orthorhombic CaCoIr (space group Imma, no. 74) was studied in r²SCAN, where its conventional cell volume equals 202.8 Å³, its number of formula units Z equals 4 and its volume per atom equals 16.90 Å³. monoclinic InAl7As7Sb (space group Cm, no. 8) was studied in r²SCAN, where its volume of the unit cell equals 775.7 Å³, its number of formula units Z equals 2 and its volume per atom equals 24.24 Å³. Within MACE-MPA-0 (machine-learned potential), Pb2SnSTeSe (space group Cm) is found to have a cell volume (24 atoms) of 728.9 Å³. monoclinic BaLaFeSbO6 (space group Cm, no. 8) was studied in GGA-PBEsol, where its conventional cell volume (20 atoms) equals 263.9 Å³. tetragonal strontium oxide (space group P42/mnm, no. 136) was studied in GGA-PBEsol, where its cell volume V (8 atoms) equals 176.6 Å³. Within vdW-DF3-opt2, Pt2B (space group P63/mmc) is found to have a cell volume V (Z = 2) of 76.86 Å³. Fr2NbSeCl5 (space group I4mm) was studied in GGA-PBEsol, where its conventional cell volume (Z = 2) equals 573.1 Å³. Within HSE, orthorhombic TaFeN4 (space group P21212, no. 18) is found to have a volume of the conventional unit cell of 107.3 Å³, a number of formula units Z of 2 and a volume per atom of 8.942 Å³.